Simulation summary

compound, space group, functional, energy above hull [meV/atom], cohesive energy [eV/atom], states at Fermi level [per eV per atom], unenhanced Sommerfeld coefficient [mJ/(mol K²)], density [g/cm³]
AlPd4Si3Y2, "P-4m2, #115", DFT-r2SCAN, 32, 5.18, 0.47, 11.1, 6.85